DFT results

Sr3Pb5O8 (I4mm, no. 107) by DFT-r2SCAN (remark: doubtful) → mh* (harmonic average over directions) 1.835 m_0
BiInS2 (P2, no. 3) by r²SCAN+rVV10 → ⟨V_Bader⟩(Bi) 33.1 Å^3, ⟨V_Bader⟩(In) 14.7 Å^3, ⟨V_Bader⟩(S) 26.1 Å^3
DyBrF2 (R-3m, no. 166) by HSE06+D3 (remark: 4f levels left out) → computed E_gap 6.3 eV
F-43m BAs(110) on Fd-3m Si(111) by r²SCAN+rVV10 with HSE06 band edges → valence band discontinuity ΔEv (positive if higher in BAs) -0.15 eV, conduction band discontinuity ΔEc (positive if higher in BAs) 0.49 eV